alpha-silicon nitride / PBEsol / unit cell volume 294.6 Å³ / number of formula units Z 4
rhombohedral Y3Sc2Al2N7 [R3m] / PET-OMat-S (machine-learned potential) / unit cell volume (hexagonal axes, 42 atoms) 503.4 Å³
Pt2S3Te [P1] / r²SCAN+D3(BJ) / unit cell volume 120.2 Å³ / number of atoms in the cell 6
MnCoNi4 [Pmmm] / r2SCAN (remark: doubtful) / unit cell volume (6 atoms) 66.40 Å³ / volume per atom 11.07 Å³
orthorhombic NbTa4Mo4 [Imm2] / PBEsol / unit cell volume (18 atoms) 296.3 Å³ / volume per atom 16.46 Å³
SnGe5Se3TeS2 [Cm] / PBEsol / unit cell volume 539.2 Å³ / number of atoms in the cell 24 / volume per atom 22.47 Å³
La4NSe2S [P2/m] / r²SCAN+rVV10 / unit cell volume (Z = 1) 199.0 Å³
monoclinic Zr2TiS3H3I3 [Cm] / r²SCAN+D3(BJ) / unit cell volume 453.7 Å³ / number of formula units Z 2
trigonal Ca2Mg4AsBi3 [P3m1] / PBEsol / unit cell volume 277.7 Å³ / number of formula units Z 1
V2MoSi2 [P4/mbm] / PET-OMat-S (machine-learned potential) / unit cell volume 136.1 Å³ / number of atoms in the cell 10
monoclinic Sn3S2Cl2 [C2/m] / r²SCAN+rVV10 / unit cell volume (14 atoms) 375.5 Å³
cubic CuCd26Se26At [F-43m] / HSEsol / unit cell volume (Z = 4) 6044 Å³ / volume per atom 27.98 Å³